{"formula": "Ni2 Pd11 Sb2", "sg": "No. 12", "case": "u: 7.0, double counting: fixed, bands: r2scan, kelvin: 600", "xc": "r²SCAN+DMFT at 600 K with U = 7 eV and a fixed double counting, paramagnetic", "paramagnet's gap by DMFT [eV]": 0.0, "paramagnet's largest lasting local moment along one axis by DMFT [μB]": 0.66, "largest instantaneous local moment along one axis by DMFT [μB]": 1.05}
{"formula": "Co3 Fe1 Zn2", "sg": "No. 65", "xc": "DFT (r2SCAN)", "resistivity times mean free path along worst axis [×10⁻¹⁶ Ω m²]": 29.8}
{"formula": "monoclinic strontium metaniobate", "case": "native Sr interstitial", "xc": "r²SCAN with HSE06 band edges", "remark": "further charges may be stable", "zero phonon line (hole capture at charge +1) [eV]": 4.05, "relaxation energy (hole capture at charge +1) [eV]": 0.96, "mean phonon energy (hole capture at charge +1) [meV]": 69, "lower bound on the Huang Rhys factor (hole capture at charge +1)": 13.9, "classical barrier to nonradiative capture (hole capture at charge +1) [eV]": 2.49, "emission peak if radiative (hole capture at charge +1) [eV]": 3.09}
{"formula": "Cu2Te (cuprous telluride)", "sg": "No. 57", "case": "ISPIN = 1", "measured": "Cu2Te (phase not stated): formation enthalpy = -10 kcal/mol (298 K)", "xc": "r²SCAN+rVV10", "formation energy [eV/atom]": 0.04}
{"formula": "VOF2 (vanadyl difluoride)", "sg": "No. 1", "xc": "r²SCAN+U", "electron density of states mass [m_e]": 6.9, "effective density of conduction states at 300 K [per cm³]": 4.6e+20, "distance to the next conduction band of its spin [eV]": 0.03, "distance to the conduction bottom of the other spin [eV]": 0.33, "hole mass [m_e]": 6.1, "hole density of states mass [m_e]": 7.3}
{"formula": "Ag1 Ca2 Ge3 Pt4", "sg": "No. 115", "xc": "DFT (r2SCAN)", "formation energy [eV/atom]": -0.74}
{"formula": "Pd2 Rh1 Sc4", "sg": "No. 166", "xc": "DFT (r2SCAN)", "elastic constant (C11) [GPa]": 159, "elastic constant (C12) [GPa]": 72.5, "elastic constant (C13) [GPa]": 78.2, "elastic constant (C33) [GPa]": 136, "elastic constant (C44) [GPa]": 54.8, "elastic constant (C14) [GPa]": 16.2}
{"formula": "ordered Si0.5Ge0.5O2", "sg": "No. 1", "case": "under 2 GPa", "xc": "DFT (PBEsol)", "lowest optical phonon at the zone centre (negative if imaginary) [cm⁻¹]": 69.95}
{"formula": "Ag2 Ba1 Sn2", "sg": "No. 139", "case": "neutral vacancy on the Ba sublattice, barium-rich environment", "xc": "DFT (r2SCAN)", "formation energy [eV]": 3.96}
{"formula": "Tl2MnSnBr6", "sg": "R-3", "xc": "DFT (PBEsol)", "remark": "doubtful", "mean electron effective mass [m_e]": 0.86}
{"formula": "Ce1 Li2 N2", "sg": "No. 164", "case": "p-type conduction", "xc": "HSE06 + spin-orbit coupling", "highest power factor over relaxation time (300 K) [×10¹⁰ W/(m K² s)]": 15, "highest power factor over relaxation time (600 K) [×10¹⁰ W/(m K² s)]": 46, "highest power factor over relaxation time (900 K) [×10¹⁰ W/(m K² s)]": 71}
{"formula": "Ba3 Ga10 Ge1 O20", "sg": "No. 12", "xc": "DFT (r2SCAN)", "highest polar longitudinal frequency [cm-1]": 850}
{"formula": "Ca1 Ni4 P2", "sg": "No. 166", "xc": "DFT (r2SCAN)", "interband ε2 (3 eV)": 7.1, "interband ε2 (5 eV)": 6.6}
{"formula": "NaCrTiO4", "sg": "Imma", "xc": "r²SCAN + spin-orbit coupling", "orbital moments (spins along a, Cr) [μB]": -0.026, "orbital moments (spins along b, Cr) [μB]": -0.023}
{"formula": "Au1 Cu1 I6 Rb2", "sg": "No. 12", "xc": "r²SCAN+rVV10", "energy above hull [meV/atom]": 12, "cohesive energy [eV/atom]": 2.60, "density [g/cm³]": 5.18, "formation energy with spin-orbit coupling [eV/atom]": -0.753}
{"formula": "TaV4Ga3", "sg": "Immm", "xc": "DFT (r2SCAN)", "remark": "With all its spins parallel, the crystal lies 7.1 meV per spin above this order in r2SCAN, which is far less than in the model. So its spins don't follow the model, and none of these values can be relied on", "Curie Weiss temperature [K]": 27}
{"formula": "Co3Ni5", "sg": "Cmmm", "xc": "DFT-LDA", "net magnetic moment [μB/atom]": 1.00}
{"formula": "Ba1 Mg1 Pd1 Sn2", "sg": "No. 119", "xc": "DFT (r2SCAN)", "states at the Fermi level per eV per atom of its element (Ba 5d)": 0.38, "states at the Fermi level per eV per atom of its element (Pd 4d)": 0.28, "states at the Fermi level per eV per atom of its element (Sn 5s)": 0.043, "states at the Fermi level per eV per atom of its element (Sn 5p)": 0.52}
{"formula": "Sb2O3 (diantimony trioxide)", "sg": "No. 56", "case": "O-site F, Wyck. 4c, x/a = 0.25, y/b = 0.25, z/c = 0.52", "xc": "DD-RSH-CAM", "transition level above valence band (+1/-1) [eV]": 3.06, "transition level below conduction band (+1/-1) [eV]": 0.79}
{"formula": "Cd2 Mg1 S3", "sg": "No. 36", "case": "T = 300 K", "xc": "DFT (r2SCAN)", "lattice thermal conductivity [W/(m K)]": 6.7, "isotopically pure lattice thermal conductivity [W/(m K)]": 6.9, "lattice thermal conductivity in 100 nm grains [W/(m K)]": 2.8, "lattice thermal diffusivity [mm²/s]": 4.3, "isochoric heat capacity [MJ/(m³ K)]": 1.55, "heat capacity weighted anharmonic linewidth percent of frequency": 1.4}
{"formula": "Ga1 Ge1 Mn2 Sc1", "sg": "No. 107", "case": "(116) facet", "xc": "DFT (r2SCAN)", "surface energy [J/m2]": 1.28}
{"formula": "As1 Te3 V3", "sg": "No. 176", "xc": "hybrid DFT (HSE06)", "computed band gap [eV]": 0.16}
{"formula": "C9H16O5Si2", "sg": "C2/c", "xc": "r²SCAN+rVV10", "distance to the next valence band [eV]": 0.00}
{"formula": "Si2 V3", "sg": "No. 127", "xc": "DFT (r2SCAN)", "plasma frequency [eV]": 2.55, "rms Fermi velocity [×10⁵ m/s]": 2.37, "resistivity times mean free path [×10⁻¹⁶ Ω m²]": 19.6, "spin polarisation of current [%]": 34}
{"formula": "Al1 Ge6 Si1 Ti4", "sg": "No. 119", "xc": "DFT (r2SCAN)", "bulk modulus [GPa]": 122}
{"formula": "Ag2W2O7 (silver ditungstate)", "sg": "No. 12", "xc": "DFT (r2SCAN)", "electron density of states mass [m_e]": 6.9, "effective density of conduction states at 300 K [per cm³]": 4.5e+20, "distance to the next conduction band [eV]": 0.33, "hole mass [m_e]": 1.3, "hole density of states mass [m_e]": 1.6, "effective density of valence states at 300 K [per cm³]": 5.2e+19}
{"formula": "Hf1 O7 Si2 Sn1", "sg": "No. 5", "case": "O-site F, Wyck. 4c, x/a = 0.14, y/b = 0.19, z/c = 0.26", "xc": "r²SCAN with HSE06 band edges", "unpaired electrons (charge +1)": 0.00, "unpaired electrons (charge 0)": 1, "unpaired electrons (charge -1)": 0.00}
{"formula": "C26H36Cd2N2S6", "sg": "No. 2", "case": "(001) facet, terminated by S (out of CS) over H, CdH2 (out of CdCH6), C, 2 C, C, HS, 2 C, 2 C, HS, H, C, 2 C, C, CdCH6, H, CS and CNH2, from the bulk band edges", "xc": "hybrid DFT (HSE06)", "surface ionization energy [eV]": 5.47}
{"formula": "Mo1 Si2 Ta2 Zr1", "sg": "No. 8", "xc": "mBEEF", "remark": "doubtful: it includes the strain energy of another functional's geometry", "formation energy [eV/atom]": -0.45}
{"formula": "C4 V3 Zr1", "sg": "No. 166", "case": "(11-20) facet, film thickness 6.0 Å", "xc": "DFT-LDA", "density of states within about 0.2 eV of the Fermi level [states/eV per atom]": 0.557}
{"formula": "ZnC4N2H4I2", "sg": "No. 11", "xc": "r²SCAN+rVV10 and r²SCAN", "hole Frohlich coupling": 4.43, "hole polaron binding [meV]": 81, "mean longitudinal polar phonon [meV]": 17}
{"formula": "Ag6 Al1 Sb1", "sg": "No. 123", "xc": "DFT (r2SCAN)", "shear modulus [GPa]": 26.8, "Young's modulus [GPa]": 73.6, "Poisson ratio": 0.37, "density [g/cm³]": 9.17, "hydrostatic bulk modulus [GPa]": 95.8, "universal anisotropy index": 0.50}